hybrid DFT (HSE06) run on low quartz (silica), pair made of gallium replacing silicon and nitrogen replacing oxygen (Ga_Si–N_O) finished: donor level (0/1+) above Ev = 1.86 eV, donor level (0/1+) below Ec = 5.92 eV, acceptor level (1−/0) above Ev = 2.95 eV, acceptor level (1−/0) below Ec = 4.83 eV, double acceptor level (2−/1−) above Ev = 5.44 eV, double acceptor level (2−/1−) below Ec = 2.35 eV
DFT (r2SCAN) run on cubic Y2O3 (Ia-3), Ca on Y's site next to interstitial H finished: transition level (2−/0) above Ev = 3.04 eV
r2SCAN+rVV10 with HSE06 band edges run on InAlTe3 (Cc), Dy atom occupying an In lattice site (remark: 4f levels left out) finished: transition level (2−/0) above Ev = 1.36 eV, transition level (2−/0) below Ec = 0.24 eV
hybrid DFT (HSE06) run on a-Nb28.57O71.43, sulfur replacing oxygen (S_O), mean over sites (remark: this method failed its lab check; a learned potential made the glass) finished: transition level (0/2+) above Ev = 2.66 eV, transition level (0/2+) below Ec = 1.65 eV
r2SCAN+rVV10 with HSE06 band edges run on Na3DyCl6 (P21/c), hydrogen in an interstitial position (H_i) (remark: 4f levels left out) finished: transition level (1−/1+) above Ev = 3.77 eV, transition level (1−/1+) below Ec = 2.99 eV
r2SCAN with HSE06 band edges run on Al11O15N (P1), nitrogen monovacancy (V_N) (remark: further charges may be stable) finished: triple donor level (2+/3+) above Ev = 1.70 eV, triple donor level (2+/3+) below Ec = 4.25 eV, double donor level (1+/2+) above Ev = 1.72 eV, double donor level (1+/2+) below Ec = 4.24 eV, donor level (0/1+) above Ev = 5.30 eV, donor level (0/1+) below Ec = 0.66 eV
hybrid DFT (HSE06) run on GeSiS3 (P21/c), phosphorus replacing silicon (P_Si) finished: transition level (1−/1+) above Ev = 1.68 eV, transition level (1−/1+) below Ec = 1.22 eV
hybrid DFT (HSE06) run on lanthanum oxytelluride (La2O2Te) (I4/mmm), nitrogen replacing oxygen (N_O) finished: acceptor level (1−/0) above Ev = 0.02 eV, acceptor level (1−/0) below Ec = 2.76 eV
hybrid DFT (HSE06) run on ScPSe3S (P-1), sulfur monovacancy (V_S) (remark: further charges may be stable) finished: transition level (0/2+) above Ev = 0.30 eV, transition level (0/2+) below Ec = 1.70 eV
DD-RSH-CAM run on BaYCuSe3 (Cmcm), La on Ba's site (remark: further charges may be stable) finished: donor level (0/1+) above Ev = 2.13 eV, donor level (0/1+) below Ec = 0.04 eV
r2SCAN with HSE06 band edges run on Al8SbAs7 (F-43m), aluminum monovacancy (V_Al), site 16e at 0.13 0.13 0.13 (remark: further charges may be stable) finished: transition level (1+/3+) above Ev = 0.33 eV, transition level (1+/3+) below Ec = 1.33 eV, transition level (1−/1+) above Ev = 0.75 eV, transition level (1−/1+) below Ec = 0.91 eV, double acceptor level (2−/1−) above Ev = 1.04 eV, double acceptor level (2−/1−) below Ec = 0.61 eV
r2SCAN+rVV10 with HSE06 band edges run on Ga2SbAs (I-42d), silicon replacing gallium (Si_Ga) finished: donor level (0/1+) above Ev = 1.06 eV, donor level (0/1+) below Ec = 0.00 eV
hybrid DFT (HSE06) run on sodium ditellurite (Na2Te2O5) (C2/c), antisite sodium on the tellurium sublattice (Na_Te), site 8f at 0.06 0.5 0.18 finished: double acceptor level (2−/1−) above Ev = 2.33 eV, double acceptor level (2−/1−) below Ec = 1.76 eV, triple acceptor level (3−/2−) above Ev = 2.67 eV, triple acceptor level (3−/2−) below Ec = 1.42 eV
hybrid DFT (HSE06) run on CdGa4Sb4Se (R3m), Tb on Cd's site (remark: 4f levels left out) finished: donor level (0/1+) above Ev = 0.80 eV, donor level (0/1+) below Ec = 0.00 eV
hybrid DFT (HSE06) run on tricalcium aluminate (Ca3Al2O6) (I4/mmm), nitrogen replacing oxygen (N_O), site 4e at 0 0 0.3 finished: donor level (0/1+) above Ev = 0.21 eV, donor level (0/1+) below Ec = 3.99 eV, acceptor level (1−/0) above Ev = 1.37 eV, acceptor level (1−/0) below Ec = 2.84 eV
hybrid DFT (HSE06) run on a-O66.67Ti33.33, aluminum replacing titanium (Al_Ti), mean over sites (remark: this method failed its lab check; a learned potential made the glass) finished: acceptor level (1−/0) above Ev = 1.00 eV, acceptor level (1−/0) below Ec = 3.24 eV
hybrid DFT (HSE06) run on wurtzite-stannite Cu2CdSiSe4, indium replacing cadmium (In_Cd) finished: donor level (0/1+) above Ev = 1.39 eV, donor level (0/1+) below Ec = 0.18 eV, acceptor level (1−/0) above Ev = 1.44 eV, acceptor level (1−/0) below Ec = 0.13 eV
hybrid DFT (HSE06) run on calcite-type indium borate, carbon replacing oxygen (C_O) (remark: further charges may be stable) finished: acceptor level (1−/0) above Ev = 3.29 eV, acceptor level (1−/0) below Ec = 1.41 eV
DD-RSH-CAM run on Sr4SbAsO (I4mm), tellurium replacing antimony (Te_Sb) finished: donor level (0/1+) above Ev = 1.94 eV, donor level (0/1+) below Ec = 0.01 eV
hybrid DFT (HSE06) run on CdGa4P4S (R3m), silicon replacing gallium (Si_Ga), site 3a at 0 0 0.4 finished: donor level (0/1+) above Ev = 2.34 eV, donor level (0/1+) below Ec = 0.02 eV
r2SCAN with HSE06 band edges run on NaLi3SiO4 (I41/a), antisite lithium on the silicon sublattice (Li_Si) finished: triple acceptor level (3−/2−) above Ev = 4.50 eV, triple acceptor level (3−/2−) below Ec = 1.97 eV
r2SCAN with HSE06 band edges run on CdZnGe2P4 (I-4), Tm on Cd's site (remark: 4f levels left out) finished: donor level (0/1+) above Ev = 1.69 eV, donor level (0/1+) below Ec = 0.16 eV
DFT (r2SCAN) run on germanium (Ge), pair made of a gallium substitutional and fluorine in an interstitial position (Ga_Ge–F_i) finished: transition level (2−/0) above Ev = 0.40 eV
r2SCAN with HSE06 band edges run on Ruddlesden-Popper Sr2HfO4, oxygen monovacancy (V_O), site 4e at 0 0 0.16 (remark: further charges may be stable; The perfect crystal gains by a distortion that a defect or a carrier set off in another calculation, so it is probably unstable at 0 K, and these numbers are for the undistorted form) finished: double donor level (1+/2+) above Ev = 3.27 eV, double donor level (1+/2+) below Ec = 2.00 eV, donor level (0/1+) above Ev = 4.07 eV, donor level (0/1+) below Ec = 1.20 eV